First-principles data

Ti3Al (10-10) on TiGa3 (101) by r2SCAN+rVV10 → ideal work of separation (W_sep) 3.69 J m⁻², shortest distance across the interface 2.50 Å, work function of Ti3Al minus that of TiGa3 -0.92 eV
NaF (100) on CaO2 (001), coincidence cell 2 by r2SCAN+rVV10 → ideal work of separation (W_sep) 0.325 J m⁻², shortest distance across the interface 2.41 Å, interfacial dipole energy -0.302 eV
InAs (110) on WSe2 (0001), coincidence cell 2 by r2SCAN+rVV10 → ideal work of separation (W_sep) 0.247 J m⁻², shortest distance across the interface 3.31 Å, interfacial dipole energy 0.0655 eV
YVO4 (100) on PbS (111) by r2SCAN+rVV10 → ideal work of separation (W_sep) 0.249 J m⁻², shortest distance across the interface 2.80 Å, interfacial dipole energy 0.408 eV
SnS2 (0001) on Tm2O2S (0001), coincidence cell 2 by r2SCAN+rVV10 → ideal work of separation (W_sep) 0.300 J m⁻², shortest distance across the interface 3.04 Å, interfacial dipole energy -0.0144 eV
SrGa4 (101) on Ge2Sb2Te5 (0001) by r2SCAN+rVV10 (remark: this method failed a lab check: work of separation) → ideal work of separation (W_sep) 0.89 J m⁻²
Rb2O (100) on Cu2ZnSnS4 (100) by r2SCAN+rVV10 → ideal work of separation (W_sep) 0.802 J m⁻², shortest distance across the interface 3.13 Å, interfacial dipole energy -3.27 eV
Immm Rb2PtS2(001) on Pnma YCrO3(001) by r2SCAN+rVV10 → ideal work of separation (W_sep) 0.393 J m⁻², shortest distance across the interface 2.76 Å, interfacial dipole energy -1.27 eV
ZnTiO3 (0001) (ilmenite structure) with an Ag (111) overlayer by r2SCAN+rVV10 (remark: this method failed a lab check: a work of adhesion's change between two substrates) → separation work 0.95 J m⁻², Wad (capped at 2γ_metal) 0.95 J m⁻², contact angle 103 deg
Fm-3m ZrN(100) on Fm-3m LaP(100) by r2SCAN+rVV10 (remark: this method failed a lab check: work of separation) → ideal work of separation (W_sep) 1.22 J m⁻²
Ta2C (01-11) on GaAs (110) by r2SCAN+rVV10 (remark: this method failed a lab check: work of separation) → ideal work of separation (W_sep) 2.05 J m⁻²
ScAl3 (110) on AgAlTe2 (101) by r2SCAN+rVV10 (remark: this method failed a lab check: work of separation) → ideal work of separation (W_sep) 1.33 J m⁻²